PBEsol+DMFT gives AlNi2Ta (space group Immm) a coefficient of the T-linear term in the electronic heat capacity of 5.472 mJ/(mol K²). Experiment gives AlNi2Ta (Heusler, Fm-3m) a Sommerfeld coefficient of 10.008 mJ/(mol K²).
PBEsol+DMFT gives VWTa2Te8 (space group P3m1) (-0.8% biaxial strain in the (0001) plane) a coefficient of the T-linear term in the electronic heat capacity of 37.69 mJ/(mol K²).